According to r2SCAN, Ba7H12Br2 (space group P-6) has a bandgap pressure coefficient α_P of -29.3 meV/GPa, a theoretical volume deformation potential of the band gap a_V of 0.92 eV, a theoretical hydrostatic deformation potential of the lowest direct gap (dE/d ln V) of 1.25 eV and a modulus of hydrostatic compression of 31.5 GPa. According to r2SCAN, CaAgPO4 (space group Cmcm) has a bandgap pressure coefficient α_P of 9.5 meV/GPa, a theoretical volume deformation potential of the band gap a_V of -0.97 eV, a theoretical hydrostatic deformation potential of the lowest direct gap (dE/d ln V) of -2.74 eV and a modulus of hydrostatic compression of 103 GPa. According to r2SCAN, MgTiNi2Sb2 (space group I-42d) has a bandgap pressure coefficient α_P of 1.3 meV/GPa, a theoretical volume deformation potential of the band gap a_V of -0.15 eV, a theoretical hydrostatic deformation potential of the lowest direct gap (dE/d ln V) of -0.15 eV and a modulus of hydrostatic compression of 116 GPa. According to r2SCAN+U, VH2P3O10 (space group P2_1/c) has a bandgap pressure coefficient α_P of -11.6 meV/GPa, a theoretical volume deformation potential of the band gap a_V of 0.35 eV, a theoretical hydrostatic deformation potential of the lowest direct gap (dE/d ln V) of 0.38 eV, a logarithmic derivative of the magnetic moment with respect to volume of -0.24 and a modulus of hydrostatic compression of 29.9 GPa. At the r2SCAN+U level, CuNi2TeO6 (space group P1) shows a bandgap pressure coefficient α_P of -11.1 meV/GPa, a theoretical volume deformation potential of the band gap a_V of 1.85 eV, a theoretical hydrostatic deformation potential of the lowest direct gap (dE/d ln V) of 1.46 eV, a logarithmic derivative of the magnetic moment with respect to volume of 0.08 and a modulus of hydrostatic compression of 166 GPa. According to r2SCAN+U, Fe2VO4 (space group C2/m) has a bandgap pressure coefficient α_P of -7.3 meV/GPa, a theoretical volume deformation potential of the band gap a_V of 1.40 eV, a theoretical hydrostatic deformation potential of the lowest direct gap (dE/d ln V) of 0.93 eV, a logarithmic derivative of the magnetic moment with respect to volume of 0.22 and a modulus of hydrostatic compression of 191 GPa. According to r2SCAN, Cs2I3O8(IO3) (space group P6_3) has a bandgap pressure coefficient α_P of 12.4 meV/GPa, a theoretical volume deformation potential of the band gap a_V of -0.37 eV, a theoretical hydrostatic deformation potential of the lowest direct gap (dE/d ln V) of -0.63 eV and a modulus of hydrostatic compression of 29.7 GPa. At the r2SCAN+rVV10 level, C12H16AgBF4N4O2 (space group P-4) shows a bandgap pressure coefficient α_P of -34.0 meV/GPa, a theoretical volume deformation potential of the band gap a_V of 0.51 eV, a theoretical hydrostatic deformation potential of the lowest direct gap (dE/d ln V) of 0.37 eV and a modulus of hydrostatic compression of 15.2 GPa. At the r2SCAN+rVV10 level, C3H11AlOSi (space group C2/c) shows a bandgap pressure coefficient α_P of 293 meV/GPa, a theoretical volume deformation potential of the band gap a_V of -2.09 eV, a theoretical hydrostatic deformation potential of the lowest direct gap (dE/d ln V) of -1.88 eV and a modulus of hydrostatic compression of 7.1 GPa. According to r2SCAN+rVV10, KAg2NbSe4 (space group Ama2) has a bandgap pressure coefficient α_P of -84.6 meV/GPa, a theoretical volume deformation potential of the band gap a_V of 1.63 eV, a theoretical hydrostatic deformation potential of the lowest direct gap (dE/d ln V) of 1.62 eV and a modulus of hydrostatic compression of 19.3 GPa. According to r2SCAN, YScO2Te (space group P2_1/m) has a bandgap pressure coefficient α_P of 9.6 meV/GPa, a theoretical volume deformation potential of the band gap a_V of -0.86 eV, a theoretical hydrostatic deformation potential of the lowest direct gap (dE/d ln V) of -4.88 eV and a modulus of hydrostatic compression of 88.9 GPa. At the r2SCAN+U level, ZrWO4 (space group I4_1/amd) shows a bandgap pressure coefficient α_P of -5.7 meV/GPa, a theoretical volume deformation potential of the band gap a_V of 1.58 eV, a theoretical hydrostatic deformation potential of the lowest direct gap (dE/d ln V) of 1.50 eV, a logarithmic derivative of the magnetic moment with respect to volume of 0.19 and a modulus of hydrostatic compression of 279 GPa.